First-principles data

| Compound | Space group | System | Functional | Remark | Result |
|---|---|---|---|---|---|
| MgCu2SiS4 | Pmn21 | - | DFT-HSE06 | - | longest Mg–neighbour distance in the first coordination sphere 2.476 Å |
| intermetallic In$_5$Ga$_4$Sn | Cm | - | DFT-r2SCAN | metallic, and in good metals electrons carry most of the heat | Pugh's ductility index (B/G) 5.10; compressional wave velocity 2.91 km s⁻¹; transverse elastic wave velocity v$_t$ 1.15 km s⁻¹; average sound velocity 1.30 km s⁻¹; θ$_D$ 134 K; lower limit of lattice thermal conductivity 0.35 W/(m K) |
| intermetallic Nb$_2$V$_5$W$_2$ | P-1 | - | DFT-r2SCAN | - | V$_{zz}$(Nb) 2.90 ×10²¹ V/m²; (V$_{xx}$ − V$_{yy}$)/V$_{zz}$ at the Nb site 0.81; magnitude of e²qQ/h at the Nb site 22.5 MHz; highest pure quadrupole resonance frequency of niobium 3.54 MHz; V$_{zz}$(W) -7.60 ×10²¹ V/m²; (V$_{xx}$ − V$_{yy}$)/V$_{zz}$ at the W site 0.50 |
| AgCu$_2$AsSe$_3$S | Cm | - | DFT-HSE06 | - | computed electronic band gap 0.57 eV |
| C$_6$H$_4$CsNO$_3$ | P2$_1$/c | point defect V$_{\mathrm{Cs}}$ | r²SCAN+rVV10 with HSE06 band edges | further charges may be stable | zero-phonon transition energy for electron capture by the q = 0 defect 2.42 eV; relaxation energy for electron capture in charge state 0 1.02 eV; average phonon energy for electron capture in charge state 0 99 meV; classical energy barrier to non-radiative electron capture by the defect in charge state 0 0.47 eV; luminescence peak if a centre of charge 0 captures an electron radiatively 1.39 eV; photoluminescence linewidth at 300 K for recombination of a conduction-band electron with the defect in charge state 0 0.77 eV |
| intermetallic Ti$_2$IrCu | Cmcm | - | DFT-r2SCAN | - | N(E$_F$) 0.56 per eV per atom |
| LaZnB$_5$O$_{10}$ | P2$_1$/c | - | DFT-r2SCAN | - | energy above the convex hull 0.0 meV atom⁻¹; atomization energy per atom 6.54 eV/atom; density ρ 4.36 g/cc |
| Sc$_3$AsS$_3$ | P2$_1$/m | - | PET-MAD-S 1.6 (machine-learned potential) | - | formation energy per atom -1.98 eV/atom |
| Y$_3$ONS$_2$ | C2/m | point defect N$_{\mathrm{S}}$, 4i site at (0.22, 0, 0.15) | r²SCAN with HSE06 band edges | - | acceptor ionization energy (0/−) 0.91 eV; (0/−) CTL below the CBM 2.33 eV |
| In2SnTe | I-42d | - | r²SCAN + spin-orbit coupling | The undoped crystal's own electrons and holes change the coefficient by 10 μV/K or more up to 10¹⁹ per cm³ at 300 K, up to 10¹⁹ at 600 K and up to 10²⁰ at 900 K, and the second set's often at heavier doping and lower temperature too. Those values, of which some even have their sign reversed, hang on the gap, and on giving electrons and holes the same relaxation time. r2SCAN usually makes a gap too narrow. HSE06 gives these bands a gap of 0.19 eV | undoped Seebeck coefficient at 300 K in the density-of-states scattering model -22 uV/K; undoped Seebeck coefficient at 600 K in the density-of-states scattering model -9 uV/K; undoped Seebeck coefficient at 900 K in the density-of-states scattering model -10 uV/K |
| potassium lithium neptunium sulfide (K$_2$LiNp$_3$S$_8$) | P1 | - | r²SCAN+rVV10 | - | NN Li–S separation 2.58 Å; NN Np–S separation 2.60 Å; NN K–S separation 2.99 Å |
| Y$_2$O$_2$(SO$_4$) | I-42m | - | DFT-r2SCAN | has imaginary modes; without LO-TO splitting | ω$_{max}$(Γ) 1189 1/cm |
| Re$_3$HS$_4$ | C2/m | - | DFT-HSE06 | - | computed electronic band gap 1.96 eV |
| Mg8Rh4B | Fd-3m | - | DFT-r2SCAN | - | R(450 nm) 58 %; R(550 nm) 58 %; R(633 nm) 60 %; R(650 nm) 60 % |
| BaSnS3 | Pnma | V on Sn's site | r²SCAN+rVV10 with HSE06 band edges | - | (+/0) CTL above the VBM 0.54 eV; donor ionization energy (+/0) 1.15 eV; acceptor ionization energy (0/−) 1.16 eV; (0/−) CTL below the CBM 0.52 eV |
| intermetallic Zr$_{12}$ZnIn$_3$ | P4/mmm | - | DFT-r2SCAN | - | V$_{zz}$(Zn) -0.28 ×10²¹ V/m²; (V$_{xx}$ − V$_{yy}$)/V$_{zz}$ at the Zn site 0.00; magnitude of e²qQ/h at the Zn site 0.812 MHz; highest pure quadrupole resonance frequency of zinc 0.244 MHz |